First-principles data

r²SCAN gives pyrochlore Cd₂O₇Ru₂ a magnetic moment per atom of 0.0 μ_B/atom.

r²SCAN gives Al₂AsMgSbSe₄ (P3m1) a magnetic moment per atom of 0.0 μ_B/atom.

r²SCAN predicts that LaRu₃SnZr₄ (P4/nmm) (remark: the magnetic order is undecided) has a magnetic moment per atom of 0.0 μ_B/atom.

LDA predicts that LaRh₂RuSi₂ (Imma) has a magnetic moment per atom of 0.0 μ_B/atom.

r²SCAN predicts that Ag₃Br₂F₆Ti (C2/m) has a magnetic moment per atom of 0.1 μ_B/atom.

r²SCAN gives CrMnAs (F-43m) a magnetic moment per atom of 0.0 μ_B/atom.

r2SCANh predicts that GaN₄PZn₂ (I4̄) has a magnetic moment per atom of 0.0 μ_B/atom.

r2SCAN+rVV10 gives BaIn₂Te₄ (Cccm) a magnetic moment per atom of 0.0 μ_B/atom.

HSE06 gives Ca3CrN4 (Pmn21) a magnetic moment per atom of 0.0 μ_B/atom.

r2SCAN+U predicts that MnO₆TiW (P3̄1c) has a magnetic moment per atom of 0.0 μ_B/atom.

HISS predicts that Co2Pt2Ni5 (C2/m) has a magnetic moment per atom of 1.0 μ_B/atom.

rVV10 predicts that FeTaSe3 (P21/m) (remark: not the ground state) has a magnetic moment per atom of 0.3 μ_B/atom.

r²SCAN gives tetragonal potassium azide a magnetic moment per atom of 0.0 μ_B/atom.

HSE06+D3 gives TaWReSe6 (P1) a magnetic moment per atom of 0.0 μ_B/atom.

r²SCAN gives Ti2Ni9Pd (P4/mmm) a magnetic moment per atom of 0.2 μ_B/atom.

r²SCAN predicts that ScCo5Zn7 (Imm2) has a magnetic moment per atom of 0.6 μ_B/atom.

HSE06 predicts that monoclinic Cu2SiS3 (Cc) has a magnetic moment per atom of 0.0 μ_B/atom.

r2SCAN+U gives Bi₁₂NiO₂₀ (C2) a magnetic moment per atom of 0.1 μ_B/atom.

r2SCAN+U gives Cr₂O₆Pd (Pnnm) a magnetic moment per atom of 0.0 μ_B/atom.

r²SCAN gives Ni₄ReSc (F4̄3m) a magnetic moment per atom of 0.7 μ_B/atom.

r²SCAN predicts that Al₆Cr₆Mn (Immm) (cell parameters taken from MnCr₆Ga₆) (remark: doubtful) has a magnetic moment per atom of 0.3 μ_B/atom.

r2SCAN+rVV10 predicts that GaMnRh₂ (Fm3̄m) (uniaxially strained by +0.75% along [001]) has a magnetic moment per atom of 1.1 μ_B/atom.

r²SCAN predicts that MnRh5Ga4 (P4/mmm) has a magnetic moment per atom of 0.5 μ_B/atom.

r2SCAN+rVV10 gives Pb2Bi2Te2Se3 (P-3m1) a magnetic moment per atom of 0.0 μ_B/atom.